Computed values

AgZr<sub>4</sub>S<sub>8</sub> (F-43m, no. 216)
functional: r²SCAN
mean Bader basin volume V<sub>Bader</sub> of Ag: 21.6 Å3
mean Bader basin volume V<sub>Bader</sub> of Zr: 12.7 Å3
mean Bader basin volume V<sub>Bader</sub> of S: 28.5 Å3

CaRhPtSi2 (I-4m2)
functional: r²SCAN
resistivity–mean free path product along the worst axis: 15.7 ×10⁻¹⁶ Ω m²

Ca<sub>2</sub>B<sub>8</sub>O<sub>13</sub>(OH)<sub>2</sub> (P-1, no. 2)
functional: r²SCAN
band gap E<sub>g</sub> neglecting spin-orbit coupling (r2SCAN): 6.20 eV

Ta<sub>5</sub>WV<sub>4</sub> (P4/mmm, no. 123)
functional: MACE-MPA-0 (machine-learned potential)
minimum optical phonon frequency ω<sub>min</sub> at the Γ point (imaginary modes negative): 32.40 1/cm

BaSr<sub>2</sub>O<sub>3</sub> (Immm, no. 71), oxygen interstitial
functional: r2SCAN with HSE06 band edges
remark: further charges may be stable
ZPL (h⁺ capture at q = -2): 2.26 eV
d<sub>FC</sub> (hole capture, initial charge state -2): 1.22 eV
mean phonon energy E<sub>ph</sub> for capture of a hole by the -2 charge state: 30 meV
lower bound to the Huang-Rhys S factor for hole capture at a centre in charge state -2: 40.0
ΔE<sub>b</sub> (classical, nonradiative hole capture, q = -2): 0.22 eV
emission peak energy for radiative hole capture in charge state -2: 1.04 eV

CaLaSb<sub>4</sub> (Cmmm, no. 65)
functional: r2SCAN+rVV10
first-neighbor distance r(Sb–Sb): 3.06 angstrom
Ca–Sb nearest-neighbor distance: 3.27 angstrom
La–Sb nearest-neighbor distance: 3.34 angstrom

WMnCo<sub>2</sub> (Fm-3m, no. 225)
functional: r²SCAN
magnetic moment per atom: 1.7 μB/atom

c-BAs, interstitial hydrogen complexed with interstitial hydrogen
functional: HSE
E<sub>b</sub> for E<sub>F</sub> at the VBM (energy cost of separating the pair): 0.84 eV
E<sub>b</sub> for E<sub>F</sub> at midgap (energy cost of separating the pair): 2.11 eV
E<sub>b</sub> for E<sub>F</sub> at the CBM (energy cost of separating the pair): 0.40 eV
E<sub>b</sub> for neutral pair from neutral constituents (energy cost of separating the pair): 2.11 eV

Tm<sub>2</sub>Cu<sub>2</sub>In (P4/mbm, no. 127)
functional: r²SCAN
wavelength of the dip in R(λ): 490 nm
dip reflectance: 42 %

Rb3La2NpTe6 (C2/m)
functional: r2SCAN+rVV10
valence band effective density of states N<sub>v</sub> at 300 K: 2.2e+19 cm^-3
valence-band separation E<sub>v1</sub> − E<sub>v2</sub> within the VBM spin channel: 0.18 eV
depth of the opposite-spin valence-band top below the VBM: 0.67 eV

Zr<sub>2</sub>TaNi (P4/mmm, no. 123)
functional: r²SCAN
width of the hyperbolic region: 0.00 eV
avg. Im ε<sub>inter</sub> for λ from 800 to 2500 nm: 58

Rb<sub>3</sub>GdSc<sub>2</sub>O<sub>6</sub> (C2/m, no. 12)
functional: r2SCAN+U, at the ground state's structure
Ce(III) 5d level depth below E<sub>C</sub> (est.): 0.23 eV

Ce<sub>2</sub>NiPtSn<sub>2</sub> (Pmc2<sub>1</sub>, no. 26)
functional: r²SCAN
G: 38 GPa
Young modulus: 98 GPa

NaGdPdO<sub>3</sub> (C2/m, no. 12)
functional: r²SCAN
magnetic moment per atom: 0.0 μB/atom

NaAgGa<sub>2</sub>Se<sub>4</sub> (I-42m, no. 121)
functional: HSE
average volume per atom: 26 Å^3/atom

Zn<sub>2</sub>WMoN<sub>4</sub> (P-6m2, no. 187)
functional: r²SCAN
ε(0): 30

rhombohedral RbLaO<sub>2</sub>(0001) with a fluorite-type DyH<sub>2</sub>(111) overlayer
functional: r2SCAN+rVV10
minimum atom–atom distance between film and substrate: 3.40 angstrom
interfacial dipole shift: 1.15 eV

MgHfZnGa (Pmmm)
functional: PET-OMat-S (machine-learned potential)
minimum optical phonon frequency ω<sub>min</sub> at the Γ point (imaginary modes negative): 114.2 1/cm

HfPt<sub>3</sub>Al (C2/m, no. 12)
functional: r²SCAN
Hf-site field-gradient asymmetry parameter: 0.90
highest ν<sub>NQR</sub>(Hf): 91.9 MHz
Al-site V<sub>zz</sub>: 0.75 ×10²¹ V/m²
Al-site field-gradient asymmetry parameter: 0.49

BaRhAuP (P4/nmm)
functional: r²SCAN
P-site V<sub>zz</sub>: -2.71 ×10²¹ V/m²
P-site field-gradient asymmetry parameter: 0.00

Li<sub>6</sub>ZnCl<sub>8</sub> (Fm-3m, no. 225)
functional: HSE
calculated energy band gap: 6.0 eV

LiAc<sub>4</sub>AuO<sub>8</sub> (Cmmm, no. 65)
functional: r2SCAN shifted to the HSE06 gap
direct absorption onset at α = 1 μm⁻¹: 3.62 eV
calculated onset–gap separation (E<sub>onset</sub> − E<sub>gap</sub>): 0.65 eV
direct absorption onset at α = 10 μm⁻¹: 4.90 eV
linear absorption coefficient (direct transitions, 589 nm): 0.00 per μm
theoretical maximum power conversion efficiency of a 0.5 μm thick solar cell from direct absorption: 1.2 %

vacancy-ordered double perovskite Rb<sub>2</sub>TiCl<sub>6</sub> (Fm-3m, no. 225)
functional: r2SCAN+rVV10 shifted to the HSE06 gap
direct absorption onset at α = 10 μm⁻¹: 3.81 eV
linear absorption coefficient (direct transitions, 589 nm): 0.00 per μm
theoretical maximum power conversion efficiency of a 0.5 μm thick solar cell from direct absorption: 0.9 %

C26H28Cl2CuN4O8 (P-1)
functional: r2SCAN+rVV10
b-axis electron effective mass: 5.1 m_0

La<sub>4</sub>Pd<sub>2</sub>Zn<sub>2</sub>BC (I4/mmm, no. 139)
functional: N12-SX
calculated energy band gap: 0.0 eV

KAgF<sub>6</sub> (R-3m, no. 166)
functional: PET-MAD-S 1.6+D3(BJ) (machine-learned potential)
bulk elastic modulus: 26 GPa

La2Pt3 (Fdd2)
functional: r²SCAN
La-5d N(E<sub>F</sub>) per eV per La atom: 0.53
La-4f N(E<sub>F</sub>) per eV per La atom: 0.051
Pt-5d N(E<sub>F</sub>) per eV per Pt atom: 0.16

Ba5Y8Zn4O21 (I4/m), at 600 K
functional: r²SCAN
50% thermal conductivity accumulation frequency at 100 nm grain size: 56 1/cm
90% thermal conductivity accumulation frequency at 100 nm grain size: 253 1/cm

Zr2Ir3Si5 (Ibam)
functional: r²SCAN
magnetic moment per atom: 0.0 μB/atom

LaY<sub>2</sub>Ag<sub>3</sub>F<sub>12</sub> (P3, no. 143)
functional: r²SCAN
self-trapped hole (STH) binding energy: 1.69 eV
energy of the self-trapped hole level above the valence band maximum: 3.43 eV

ordered Hf<sub>0.5</sub>Ti<sub>1.5</sub>Ge (P-3m1, no. 164)
functional: SCAN
remark: doubtful: the average over energy may be far from the value at the Fermi level itself, and can even change the other way
DOS near E<sub>F</sub> (about ±0.4 eV): 0.654 states/eV per atom

BaMgGeO<sub>4</sub> (P6<sub>3</sub>, no. 173)
functional: r²SCAN
crystal density: 4.44 g/cm^3
energy above the convex hull of competing phases: 33 meV per atom
cohesion energy: 5.31 eV per atom